Computed values

Within rVV10, Pb4H6Cl10Si4 (space group P-1) is found to have a volume of the unit cell (Z = 1) of 604.7 Å³.
ScSiH (space group Cmcm) was studied in r2SCAN, where its volume of the unit cell (Z = 4) equals 149.5 Å³ and its volume per atom equals 12.46 Å³.
Within SevenNet-l3i5 (machine-learned potential), rhombohedral Zr$_2$CO (space group R$\bar{3}$m) is found to have a unit cell volume (hexagonal axes) of 154.8 Å³ and a number of formula units Z of 3.
monoclinic Y$_4$Pb$_5$Ge (space group C2/m) was studied in PET-MAD-S 1.6 (machine-learned potential), where its volume of the conventional unit cell equals 565.0 Å³ and its number of formula units Z equals 2.
cubic Dy$_5$Mg$_{24}$ (space group I$\bar{4}$3m) was studied in r2SCAN, where its unit cell volume equals 1415 Å³ and its number of formula units Z equals 2.
Within r2SCAN, hexagonal Lu$_3$IrAg$_2$Al$_3$ (space group P$\bar{6}$2m) is found to have a unit cell volume (Z = 1) of 177.4 Å³.
Within r2SCAN, RbLi2BiCl6 (space group R-3) is found to have a unit cell volume (hexagonal axes) of 904.6 Å³ and a number of atoms in the cell of 30.
trigonal AlB$_3$P$_2$As$_2$ (space group P3m1) was studied in LDA, where its conventional cell volume (Z = 1) equals 112.7 Å³.
Within r2SCAN, monoclinic RbTlTeSe$_4$ (space group Cm) is found to have a unit cell volume (Z = 2) of 444.4 Å³.
Within BEEF-vdW, trigonal Al$_2$Ga$_2$P$_3$As (space group P3m1) is found to have a unit cell volume of 173.1 Å³ and a number of formula units Z of 1.
Within rVV10, Bi3S3Se2 (space group I4/mmm) is found to have a unit-cell volume (Z = 4) of 844.9 Å³.
KZnSb (space group P-6m2) was studied in PET-MAD-S 1.6 (machine-learned potential), where its unit cell volume equals 93.77 Å³ and its number of formula units Z equals 1.
monoclinic Ga$_3$AlNAs$_3$ (space group Pm) was studied in B3LYP, where its unit cell volume equals 160.1 Å³ and its number of formula units Z equals 1.
SrCa3Ti4O12 (space group Pm) was studied in r2SCAN, where its conventional cell volume equals 227.4 Å³ and its number of formula units Z equals 1.
NiAs-type VTe (space group P63/mmc) was studied in r2SCAN+rVV10, where its unit cell volume (4 atoms) equals 90.80 Å³ and its volume per atom equals 22.70 Å³.
Sc9Te2 (space group Cmc21) was studied in r2SCAN, where its conventional cell volume equals 2109 Å³ and its number of formula units Z equals 8.
Within r2SCAN, monoclinic Sr$_2$ZnRuO$_6$ (space group P2$_1$/c) is found to have a volume of the conventional unit cell (20 atoms) of 244.6 Å³.
Within LDA, Heusler MgNi$_2$In is found to have a conventional cell volume of 217.5 Å³ and a number of formula units Z of 4.
Ca8Y7Bi8ZrSe32 (space group C2/m) was studied in HSEsol, where its volume of the conventional unit cell (112 atoms) equals 3100 Å³ and its volume per atom equals 27.68 Å³.
Within r2SCAN, monoclinic Ge$_8$Se$_3$Te$_5$ (space group Cm) is found to have a conventional cell volume of 843.0 Å³ and a number of formula units Z of 2.
tetragonal SnHg$_4$Se$_4$Te (space group I$\bar{4}$m2) was studied in LDA, where its unit cell volume equals 615.8 Å³ and its number of formula units Z equals 2.
monoclinic MnFe$_3$B$_4$ (space group C2/m) was studied in MACE-MPA-0 (machine-learned potential), where its cell volume equals 249.3 Å³ and its number of atoms in the cell equals 32.
rhombohedral WAl (space group R$\bar{3}$m) was studied in EAM (force field) (remark: doubtful: it relaxed to a cell whose proportions differ from the given one's by over 8%), where its unit cell volume (hexagonal axes) equals 104.5 Å³ and its number of formula units Z equals 3.
magnetite (Fe$_3$O$_4$) (space group Fd$\bar{3}$m) was studied in PET-OMat-S (machine-learned potential) (remark: not the ground state), where its conventional cell volume equals 639.9 Å³, its number of atoms in the cell equals 56 and its volume per atom equals 11.43 Å³.
Within r2SCAN+rVV10, orthorhombic BaCuCmTe$_3$ (space group Cmcm) is found to have a unit cell volume (24 atoms) of 757.7 Å³.
Within PBEsol, cubic ZrRuSb (space group F$\bar{4}$3m) is found to have a volume of the unit cell (12 atoms) of 246.4 Å³.
triclinic Ag$_2$AsSe$_3$ (space group P$\bar{1}$) was studied in r2SCAN, where its conventional cell volume (12 atoms) equals 295.7 Å³.
Within r2SCAN, orthorhombic Cs$_6$Ni$_3$Sb$_2$P$_4$ (space group Cmcm) is found to have a unit cell volume (Z = 4) of 1978 Å³ and a volume per atom of 32.97 Å³.
monoclinic Si(SO$_4$)$_2$ (space group P2$_1$/c) was studied in HSE06, where its unit cell volume (Z = 4) equals 473.9 Å³ and its volume per atom equals 10.77 Å³.
Within r2SCAN+rVV10, monoclinic Ba$_5$Bi$_2$O$_6$I$_4$ (space group C2/m) is found to have a volume of the unit cell (Z = 2) of 1109 Å³.
Within r2SCAN+U, Bi4Co3IO14 (space group Cm) is found to have a unit cell volume (Z = 2) of 573.3 Å³.
Within r2SCAN, tetragonal LiCuSb (space group P4/nmm) is found to have a cell volume of 108.2 Å³ and a number of formula units Z of 2.